First-principles data

* ScRu₂Ga₂ in P4/mbm, ruthenium-99 Mössbauer spectra: r2SCAN isomer shift against Ru metal (Ru) -0.47 mm/s, quadrupole coupling (Ru) -0.45 mm/s, field gradient Vzz (Ru) -5.86 ×10²¹ V/m², field gradient's asymmetry (Ru) 0.10
* Zr3RuAl3Si2 in P-62m, 99Ru Mössbauer spectrum: r2SCAN isomer shift against Ru metal (Ru) -0.15 mm/s, quadrupole coupling (Ru) 0.15 mm/s, field gradient Vzz (Ru) 1.88 ×10²¹ V/m², field gradient's asymmetry (Ru) 0.00
* RuNbO₄ in I4₁md, ruthenium-99 Mössbauer spectra: r2SCAN isomer shift against Ru metal (Ru) -0.49 mm/s, quadrupole coupling (Ru) 0.58 mm/s, field gradient Vzz (Ru) 7.54 ×10²¹ V/m², field gradient's asymmetry (Ru) 0.06
* ZrNiRuAl in F-43m, 99Ru Mössbauer spectrum: r2SCAN isomer shift against Ru metal (Ru) -0.14 mm/s, quadrupole coupling (Ru) 0.00 mm/s
* TaNbVRu in P4mm, ruthenium-99 Mössbauer spectra: r2SCAN isomer shift against Ru metal (Ru) 0.02 mm/s, quadrupole coupling (Ru) -0.33 mm/s, field gradient Vzz (Ru) -4.26 ×10²¹ V/m², field gradient's asymmetry (Ru) 0.00
* RuAl₅ in I4/mcm, ruthenium-99 Mössbauer spectra: r2SCAN isomer shift against Ru metal (Ru) -0.22 mm/s, quadrupole coupling (Ru) 0.26 mm/s, field gradient Vzz (Ru) 3.37 ×10²¹ V/m², field gradient's asymmetry (Ru) 0.00